First-principles data

crystal	symmetry	case	theory	monolayer VBM Tl(p) fraction [%]	Br s contribution to the monolayer conduction band minimum [%]	Br p-orbital character of the CBM in the freestanding monolayer [%]	O s contribution to the monolayer conduction band minimum [%]	O p-orbital character of the CBM in the freestanding monolayer [%]	Tl s contribution to the monolayer conduction band minimum [%]
orthorhombic TlOBr	Pmmn, #59	orbitals: Br O Tl	r²SCAN+rVV10	0.0	1	41	8	3	45